First-principles data

Cs3Ge3BrCl8 in Amm2
functional: r2SCAN+rVV10
density: 3.53 g/cm³
energy above competing phases: 5 meV/atom
cohesive energy: 3.32 eV/atom